Calculated properties

When tetragonal CrPd2Pt5 (space group I4/mmm, no. 139) is calculated with DFT-r2SCAN, the zz component of the Cr electric-field-gradient tensor in its principal axis system is 1.43 ×10²¹ V/m², the EFG asymmetry parameter η at the Cr site is 0.28, the abs(CQ) for Cr is 5.19 MHz, the max. NQR freq. (Cr) is 2.63 MHz, the zz component of the Pd electric-field-gradient tensor in its principal axis system is -0.67 ×10²¹ V/m² and the EFG asymmetry parameter η at the Pd site is 0.64.